Mg14VZn (space group P-6m2)
functional: DFT-r2SCAN
Fermi-level density of states: 0.33 per eV per atom

NdNiSi2 (space group Cmcm)
functional: DFT-r2SCAN
Fermi-level density of states: 0.40 per eV per atom

Mg5Pd4In4 (space group I4/m)
functional: DFT-r2SCAN
Fermi-level density of states: 0.29 per eV per atom

Cr$_3$Ir$_7$ (space group C2/m)
functional: DFT-r2SCAN
Fermi-level density of states: 0.64 per eV per atom

Mg$_2$In$_2$Bi$_3$ (space group P-1)
functional: r2SCAN+rVV10
Fermi-level density of states: 0.27 per eV per atom

La$_6$Ge$_2$Bi (space group Immm)
functional: DFT-r2SCAN
Fermi-level density of states: 0.72 per eV per atom

TiTaPt$_2$ (space group P4/mmm)
functional: DFT-r2SCAN
Fermi-level density of states: 0.55 per eV per atom

Ti$_2$AlN (space group R-3m)
functional: DFT-r2SCAN
Fermi-level density of states: 0.44 per eV per atom

AgAl4 (space group Immm)
functional: DFT-r2SCAN
Fermi-level density of states: 0.34 per eV per atom

Sc$_4$CBiSb (space group Cmcm)
functional: DFT-r2SCAN
Fermi-level density of states: 0.72 per eV per atom

Hf$_2$TiN$_2$ (space group Pnma)
functional: DFT-r2SCAN
Fermi-level density of states: 0.35 per eV per atom

La$_6$Co$_2$Zn (space group Immm)
functional: DFT-r2SCAN
Fermi-level density of states: 0.86 per eV per atom